- KNO2 (space group Cm): r²SCAN (remark: without LO-TO splitting) top zone-centre optical mode 1355 cm-1